Computed values

We ran r²SCAN+rVV10 on LiInThBr6 [No. 163] and found that its V/N is 34.4 Å³/atom. We ran r²SCAN on Zr8CN7 [No. 123] and found that its lattice constant a is 4.601 Å and its lattice constant c is 9.210 Å. We ran r²SCAN on YbAl3CmO7 [Cmm2] and found that its n(Yb 5d) per atom summed over filled states is 0.8, its centre of gravity of the occupied Yb 5d states with respect to the Fermi energy is -6.94 eV, its centre of gravity of the occupied Yb 4f states with respect to the Fermi energy is -0.20 eV, its n(Al 3p) per atom summed over filled states is 0.7 and its centre of gravity of the occupied Al 3p states with respect to the Fermi energy is -7.87 eV. When RbCu2I2Br [No. 11] is calculated with r²SCAN+rVV10, the average Bader volume per Rb atom is 29.4 Å^3, the average Bader volume per Cu atom is 14.4 Å^3, the average Bader volume per I atom is 44.9 Å^3 and the average Bader volume per Br atom is 35.8 Å^3.